hexagonal KBaP in P6_3/mmc, No. 194 by r²SCAN+rVV10 -> electron Fröhlich coupling constant α 1.32, large-polaron binding energy Ep (electrons) 35.6 meV, hole Fröhlich coupling constant α 1.23, Fröhlich polaron binding energy for holes 33.3 meV, average energy of the polar LO modes 26 meV, static dielectric constant used in the polaron calculation 20.8